{"formula": "AgGaTe2", "sg": "I-42d", "xc": "HSE06 with spin-orbit coupling", "ΔE_g (smallest vertical gap minus band gap, HSE06 with SOC) [eV]": 0.00, "spin–orbit lowering of the HSE06 gap E_g [eV]": 0.23}
{"formula": "Fm-3m ZrO2(110) on Pnma GeS(001)", "xc": "r²SCAN+rVV10 with HSE06 band edges", "band offset VBM(ZrO2) − VBM(GeS) [eV]": -2.38, "band offset CBM(ZrO2) − CBM(GeS) [eV]": 0.93}
{"formula": "InGaF6", "sg": "#225", "xc": "HSEsol", "magnetic moment per atom [Bohr magnetons per atom]": 0.00}
{"formula": "CaCu2As2", "sg": "#67", "case": "cobalt replacing copper (5-fold site), substitution level 1/12", "xc": "PBEsol", "energy of substitution [eV]": -0.42}
{"formula": "Y4GaTe2S", "sg": "P2/m", "xc": "r²SCAN+rVV10", "N(E_F) with SOC [per eV per atom]": 0.40}
{"formula": "chalcopyrite-type ZnGeP2", "case": "germanium vacancy", "xc": "r²SCAN with HSE06 band edges", "remark": "further charges may be stable", "PL FWHM (300 K, electron capture, initial charge +1) [eV]": 0.33}
{"formula": "Ti2Ni9Sn", "sg": "#123", "xc": "r2SCAN", "closest Ni–Ni contact distance [Å]": 2.51, "nearest-neighbour bond length d(Ti–Ni) [Å]": 2.51, "nearest-neighbour bond length d(Ni–Sn) [Å]": 2.56}
{"formula": "Hf2Pd2GaBi", "sg": "#122", "xc": "r2SCAN", "C11 [GPa]": 182, "C12 [GPa]": 102, "C13 [GPa]": 99.0, "C33 [GPa]": 182, "C44 [GPa]": 65.9, "C66 [GPa]": 66.2}